Calculated properties

orthorhombic PdS2 (space group Pnnm, No. 58) was studied in DFT (r2SCAN), where its volume of the conventional unit cell equals 106.6 Å³ and its number of formula units Z equals 2.
Ga2B4N3P3 (space group Cm) was studied in DFT-PBEsol, where its volume of the conventional unit cell (Z = 2) equals 320.2 Å³.
Within PBE+D3(BJ), tetragonal CdSn3O4 (space group P4mm, No. 99) is found to have a volume of the conventional unit cell (Z = 1) of 141.0 Å³ and a volume per atom of 17.63 Å³.
Within DFT-PBE, orthorhombic Ni2InSn (space group Pmm2, No. 25) is found to have a volume of the conventional unit cell (Z = 3) of 209.5 Å³.
K2MoO2S2 (space group C2/c) was studied in DFT-PBEsol, where its volume of the conventional unit cell (Z = 4) equals 640.9 Å³.
tetragonal TaFePt2 (space group I4/mmm, No. 139) was studied in DFT-PBEsol, where its volume of the conventional unit cell (8 atoms) equals 115.8 Å³.
orthorhombic Li2Mo2O5(SeO3)2 (space group Pmn2_1, No. 31) was studied in optB86b-vdW, where its volume of the conventional unit cell equals 2662 Å³, its number of atoms in the cell equals 204 and its volume per atom equals 13.05 Å³.
orthorhombic ZrCoGa2 (space group Cmcm, No. 63) was studied in DFT (r2SCAN), where its volume of the conventional unit cell equals 243.0 Å³ and its number of atoms in the cell equals 16.